We ran DFT-PBEsol on Ca₄In (I4/m) and found that its unit-cell volume is 352.6 Å³ and its number of atoms in the cell is 10.
When A15 niobium-tin is calculated with MACE-MPA-0 (machine-learned potential), the unit-cell volume is 152.1 Å³, the number of formula units Z is 2 and the volume per atom is 19.02 Å³.
We ran DFT-PBE on Hf(SeO3)2 (P21/c) and found that its unit-cell volume (18 atoms) is 360.4 Å³.
We ran SevenNet-l3i5+D3(BJ) (machine-learned potential) on gamma-Ge3N4 (Fd-3m) and found that its unit-cell volume is 563.8 Å³ and its number of formula units Z is 8.
We ran MACE-MPA-0 (machine-learned potential) on CMoNbSi (Pmm2) and found that its unit-cell volume (Z = 1) is 53.31 Å³ and its volume per atom is 13.33 Å³.
When HoNi₄Tl (F-43m) is calculated with DFT-r2SCAN, the unit-cell volume (Z = 4) is 342.2 Å³.
When Ag2CoO2 (P-3m1) is calculated with DFT-r2SCAN, the unit-cell volume (Z = 1) is 60.80 Å³ and the volume per atom is 12.16 Å³.
When LaPd₆Sn (Fm-3m) is calculated with DFT-r2SCAN, the unit-cell volume (32 atoms) is 549.1 Å³.
We ran DFT (LDA) on Ni₂Sc (Fd-3m) and found that its unit-cell volume is 304.5 Å³, its number of formula units Z is 8 and its volume per atom is 12.69 Å³.
We ran DFT-r2SCAN on lonsdaleite (C) (P63/mmc) and found that its unit-cell volume (4 atoms) is 22.62 Å³.
When Hg₂O (mercury(I) oxide) (Pn-3m) is calculated with DFT-PBE, the unit-cell volume (Z = 2) is 147.9 Å³ and the volume per atom is 24.65 Å³.
When B1 tantalum carbide is calculated with PET-OMat-S (machine-learned potential), the unit-cell volume is 89.77 Å³, the number of atoms in the cell is 8 and the volume per atom is 11.22 Å³.
When SnGe (F-43m) is calculated with DFT-PBE, the unit-cell volume is 240.2 Å³ and the number of formula units Z is 4.
When Sr5Mg (R32) is calculated with DFT-PBEsol, the unit-cell volume (hexagonal axes) is 834.5 Å³ and the number of atoms in the cell is 18.
We ran PBE0 on Bi₂MgRb₂Sr (P-4m2) and found that its unit-cell volume (Z = 1) is 250.0 Å³.
We ran EAM (force field) on Fe₇Ni (P-6m2) and found that its unit-cell volume (Z = 1) is 94.56 Å³ and its volume per atom is 11.82 Å³.
We ran DFT-PBEsol on NpSi₂ (neptunium disilicide) (C2/c) and found that its unit-cell volume (12 atoms) is 211.3 Å³.
When As₂Ge₂O₅ (P-3m1) is calculated with rev-vdW-DF2, the unit-cell volume (9 atoms) is 118.7 Å³.
We ran DFT-r2SCAN on SbTeU (I4/mmm) and found that its unit-cell volume is 352.4 Å³, its number of formula units Z is 4 and its volume per atom is 29.36 Å³.
We ran vdW-DF-C09 on Ag₂PbS₂ (P-3m1) and found that its unit-cell volume is 107.7 Å³ and its number of atoms in the cell is 5.
We ran r2SCAN+D4 on BiAsO₄ (bismuth arsenate) (P2₁/m) and found that its unit-cell volume is 174.7 Å³, its number of formula units Z is 2 and its volume per atom is 14.56 Å³.
We ran DFT-PBEsol on MgCd3Se2Te2 (P3m1) and found that its unit-cell volume is 247.9 Å³ and its number of formula units Z is 1.
When Ge (Fm-3m) is calculated with PET-OMat-S (machine-learned potential), the unit-cell volume is 77.27 Å³, the number of atoms in the cell is 4 and the volume per atom is 19.32 Å³.
When Ba₄CuO₆Zn (C2/m) is calculated with r2SCAN+rVV10, the unit-cell volume is 410.4 Å³, the number of formula units Z is 2 and the volume per atom is 17.10 Å³.
We ran DFT-r2SCAN on NbP₃Ti₃ (Pm-3m) and found that its unit-cell volume (Z = 1) is 120.2 Å³.
When Ni₄RuZn₅ (Pmmm) is calculated with DFT-r2SCAN, the unit-cell volume is 239.2 Å³ and the number of formula units Z is 2.
We ran B3LYP on Cd₂S₂Se₃Zn₃ (Imm2) and found that its unit-cell volume is 500.2 Å³ and its number of formula units Z is 2.
When AsIn₂P (P-4m2) is calculated with GFN1-xTB (tight binding), the unit-cell volume is 109.0 Å³ and the number of atoms in the cell is 4.
We ran DFT-r2SCAN on Rh₃Sr₂Zn (R-3m) and found that its unit-cell volume (hexagonal axes) is 343.3 Å³, its number of atoms in the cell is 18 and its volume per atom is 19.07 Å³.
We ran r2SCAN+rVV10 on GeNO₂ (Pm) and found that its unit-cell volume is 113.3 Å³ and its number of atoms in the cell is 8.
When PbTiO₃ (lead titanate) (Amm2) is calculated with r2SCAN+rVV10, the unit-cell volume is 124.0 Å³, the number of formula units Z is 2 and the volume per atom is 12.40 Å³.
We ran DFT-PBEsol on AlFe₂ (Cmmm) and found that its unit-cell volume is 70.75 Å³ and its number of formula units Z is 2.